First-principles data

[GGA-PBEsol] trigonal InGaAl2O6 (indium gallium aluminum oxide) in P-3m1, trigonal: unit cell volume = 102.6 Å³, number of formula units Z = 1
[r²SCAN] monoclinic HoYO2Te in P21/m, monoclinic: unit cell volume (10 atoms) = 201.3 Å³
[OFR2] tetragonal Fe2CoAuN (iron cobalt gold nitride) in P4/mmm, tetragonal: unit cell volume = 56.07 Å³, number of formula units Z = 1, volume per atom = 11.21 Å³
[r²SCAN] Mg3Mn2N4 in Cm: unit cell volume (18 atoms) = 188.3 Å³
[PET-OMat-S+D3(BJ) (machine-learned potential)] tetragonal La5AuS8 (lanthanum gold sulfide) in I-4, tetragonal: unit cell volume (Z = 2) = 638.2 Å³
[GGA-PBE] tetragonal GeZrO4 in P-4m2, tetragonal: unit cell volume (Z = 1) = 66.90 Å³
[GGA-PBEsol] tetragonal intermetallic Fe3GaCd2 in P4/mmm, tetragonal: unit cell volume (6 atoms) = 85.50 Å³
[GGA-PBEsol] monoclinic intermetallic La3Au3AlGa5 in Cm, monoclinic: unit cell volume (24 atoms) = 516.5 Å³
[r2SCAN+D3(BJ)] ZrCl3 in P63/mcm: unit cell volume = 209.5 Å³, number of formula units Z = 2
[r2SCAN+rVV10] rhombohedral Rb4NaI5 (rubidium sodium iodide) in R-3m, rhombohedral: unit cell volume (hexagonal axes) = 1356 Å³, number of formula units Z = 3
[r²SCAN] tetragonal CaCoRuAs2 (calcium cobalt ruthenium arsenide) in I-4m2, tetragonal: unit cell volume (Z = 2) = 176.8 Å³
[GGA-PBEsol] La9Pd5Pt in P1: unit cell volume = 400.9 Å³, number of atoms in the cell = 15
[PET-MAD-S 1.6 (machine-learned potential)] rhombohedral CdIn4Sb4Se in R3m, rhombohedral: unit cell volume (hexagonal axes, Z = 3) = 1017 Å³
[HSE] AlSe2 in P1: unit cell volume (6 atoms) = 158.1 Å³, volume per atom = 26.35 Å³
[GGA-PBEsol] HfZr2VN4 in Pmm2: unit cell volume = 87.96 Å³, number of atoms in the cell = 8
[r²SCAN] monoclinic intermetallic Ag3Au7Sn2 in P2/m, monoclinic: unit cell volume = 237.7 Å³, number of formula units Z = 1, volume per atom = 19.81 Å³
[r²SCAN] GeRuO4 in Cmmm: unit cell volume = 120.2 Å³, number of formula units Z = 2, volume per atom = 10.02 Å³
[r2SCAN+SOC] tetragonal LaCu2P2 (lanthanum copper phosphide) in I4/mmm, tetragonal: unit cell volume (10 atoms) = 170.6 Å³, volume per atom = 17.06 Å³
[r²SCAN] monoclinic Ca2TaTe4 (calcium tantalum telluride) in Cm, monoclinic: unit cell volume (Z = 20) = 4481 Å³
[HSE] Ag2CdSnSe3Te in Cm: unit cell volume (Z = 2) = 473.4 Å³, volume per atom = 29.59 Å³
[PET-OMAD-S (machine-learned potential)] trigonal InGaPBi in P3m1, trigonal: unit cell volume = 112.9 Å³, number of atoms in the cell = 4
[GGA-PBEsol] orthorhombic Ga2S2Se in Imm2, orthorhombic: unit cell volume (10 atoms) = 221.3 Å³
[r2SCAN+rVV10] In in I4/mmm: unit cell volume = 51.30 Å³, number of atoms in the cell = 2, volume per atom = 25.65 Å³
[GGA-PBE] orthorhombic CrSb2 (chromium antimonide) in Fdd2, orthorhombic: unit cell volume (24 atoms) = 553.5 Å³
[optPBE-vdW] tetragonal CsNaCl2 (cesium sodium chloride) in P4/nmm, tetragonal: unit cell volume = 266.8 Å³, number of formula units Z = 2
[GGA-PBEsol] ScPdSi in P-62m: unit cell volume = 143.9 Å³, number of formula units Z = 3
[r²SCAN] monoclinic Sc3B4C in Cm, monoclinic: unit cell volume = 677.8 Å³, number of formula units Z = 8
[HSE] orthorhombic intermetallic MnCu5 in Cmmm, orthorhombic: unit cell volume (12 atoms) = 152.9 Å³
[GGA-PBEsol] trigonal CdBeZn2S4 (cadmium beryllium zinc sulfide) in P3m1, trigonal: unit cell volume (Z = 1) = 153.5 Å³, volume per atom = 19.19 Å³
[GGA-PBEsol] monoclinic K4CaSnSe2Te2 in Pm, monoclinic: unit cell volume (10 atoms) = 401.6 Å³
[GGA-PBEsol] cubic intermetallic AgSnBi in P-43m, cubic: unit cell volume = 318.3 Å³, number of atoms in the cell = 12
[r²SCAN] monoclinic intermetallic Sc3Zn4Sn2 in C2/m, monoclinic: unit cell volume = 342.4 Å³, number of atoms in the cell = 18, volume per atom = 19.02 Å³